Formula, Space group, Functional, Remark, Formation energy from the elements [eV/atom], expt.
MnGa₂, "P4/mmm, #123", RPA@PBEsol, doubtful: it includes the strain energy of another functional's geometry, -0.20, -
Fe2MoO6, Pm, r²SCAN+U, -, -1.70, -
C14 LaOs₂, -, PBEsol, -, -0.02, -
ZrPd₆In, "P4/mmm, #123", r2SCAN, -, -0.70, -
NiZn₃, "I4/mmm, #139", HSE06, doubtful: it includes the strain energy of another functional's geometry, -0.17, -
BIBO (BiB₃O₆), -, HSEsol, -, -2.27, -
Na₂HgPdF₈, "P2/m, #10", r2SCAN, -, -2.07, -
SrLaPd₂As₂, "Imm2, #44", r2SCAN, -, -1.26, -
FeIr₂Cd₃, "P4/mmm, #123", PBEsol, not the ground state, 0.36, -
UN, "Fm3̄m, #225", "HSE06, corrected for spin-orbit coupling", -, -1.71, formation enthalpy = -69.5 kcal/mol (298 K)
CaY2Ir2, P4/mbm, r2SCAN, -, -0.64, -
Cs₂KNa₄SbTe₂, "I4/mmm, #139", HSE06+D3, -, -0.96, -
Cs3Ta2NbO9, Cmmm, r2SCAN, -, -2.57, -
C16H19BrO3, P-1, r²SCAN+rVV10, -, -0.22, -
C₄H₁₈Cl₂CuN₁₀O₂, "P1̄, #2", r²SCAN+rVV10, -, -0.46, -
Mg₄Pd₂Cu, "R3̄m, #166", r2SCAN, -, -0.41, -
CsCd₄As₃, "R3̄m, #166", r²SCAN+rVV10, -, -0.34, -
MgTiSe₃, "R3̄, #148", PBEsol+SOC, -, -1.09, -
Cu₃AuInSn, "P3m1, #156", N12, -, -0.03, -
SiS₂, "P6₃22, #182", r²SCAN+D4, -, -0.51, SiS2 (Ibam): formation enthalpy = -250.6 kJ/mol (298 K)
BaNiPu₂S₄, "Cmcm, #63", r2SCAN, -, -1.95, -
AgAuO₂, "I4₁22, #98", r2SCAN, -, -0.15, -
LaScO₃, "P6̄m2, #187", HSE06, -, -3.33, -
La4CoSn2, P21/m, r2SCAN, -, -0.59, -